Computed values

Task: estimate the r2SCAN+rVV10 result for P42/mnm MgF2(100) on Cmcm SnSe(010).
Answer: W<sub>sep</sub> 0.25 J/m², shortest interfacial contact distance 3.07 Å and interface dipole Δ 0.12 eV